First-principles data

Calculations on HfSnS₄ [I4̄, No. 82] with DFT (PBEsol) yield a unit cell volume (Z = 2) of 331.9 Å³.
With DFT (PBEsol), we obtain for Ca₂PbWO₆ [C2/m, No. 12] a unit cell volume of 281.6 Å³, a number of atoms in the cell of 20 and a volume per atom of 14.08 Å³.
With r2SCAN+rVV10, we obtain for BiCrBPTe₆ [R3̄, No. 148] a unit cell volume (hexagonal axes) of 1763 Å³ and a number of formula units Z of 6.
Calculations on Ti4MoW3C4N4 [P3m1] with MACE-MPA-0 (machine-learned potential) yield a unit cell volume of 161.9 Å³, a number of atoms in the cell of 16 and a volume per atom of 10.12 Å³.
Calculations on In2Ga2Al3P7 [R3m] with PET-MAD-S 1.6 (machine-learned potential) yield a unit cell volume (hexagonal axes) of 918.8 Å³, a number of formula units Z of 3 and a volume per atom of 21.88 Å³.
Calculations on SnSi₃ [R3m, No. 160] with DFT (PBEsol) yield a unit cell volume (hexagonal axes) of 279.9 Å³ and a number of formula units Z of 3.
With r2SCAN+rVV10, we obtain for Sn2Si5C4Ge3 [R3m] a unit cell volume (hexagonal axes) of 694.1 Å³ and a number of atoms in the cell of 42.
Calculations on La₃RuZn₂ [P4/mmm, No. 123] with r2SCAN meta-GGA yield a unit cell volume (Z = 1) of 151.2 Å³ and a volume per atom of 25.19 Å³.
With r2SCAN meta-GGA, we obtain for Ba₂Sc₂Cu₁₃ [R3m, No. 160] a unit cell volume (hexagonal axes) of 1013 Å³ and a number of formula units Z of 3.
Calculations on AgAl₃ [P6̄m2, No. 187] with DFT (PBEsol) yield a unit cell volume (4 atoms) of 65.15 Å³ and a volume per atom of 16.29 Å³.
With PBE+D3(BJ), we obtain for HgBiO2 [P63/mmc] a unit cell volume of 156.8 Å³, a number of atoms in the cell of 8 and a volume per atom of 19.60 Å³.
With N12, we obtain for HfCu₂ [P6/mmm, No. 191] a unit cell volume of 44.14 Å³ and a number of formula units Z of 1.
With HSE06 hybrid DFT, we obtain for Nb₈Ni [I4/mmm, No. 139] a unit cell volume (Z = 2) of 306.9 Å³.
Calculations on CoNi₅Al [I4mm, No. 107] with DFT (PBEsol) yield a unit cell volume (14 atoms) of 150.7 Å³.
Calculations on TlMgInI₂Br₄ [C2, No. 5] with PET-OMAD-S+D3(BJ) (machine-learned potential) yield a unit cell volume (18 atoms) of 589.4 Å³ and a volume per atom of 32.74 Å³.
Calculations on ZrMoS₄ [Pm, No. 6] with HSE06+D3(BJ) yield a unit cell volume of 110.9 Å³, a number of atoms in the cell of 6 and a volume per atom of 18.48 Å³.